DFT results

r2SCAN-L predicts that MnNiGa (P6₃/mmc, no. 194) has a total spin moment of 3.29 μB/formula unit.
vdW-DF-cx gives CoAg₈ (I4/mmm, no. 139) (remark: another spin order may be lower) a total spin moment of 1.68 μB/formula unit.
r²SCAN predicts that ZrRu₂O₅ (Pmn2₁, no. 31) (remark: the magnetic order is undecided) has a total spin moment of 0.41 μB/formula unit.
r²SCAN gives SrCd₃GeS₆ (Cc, no. 9) a total spin moment of 0.00 μB/formula unit.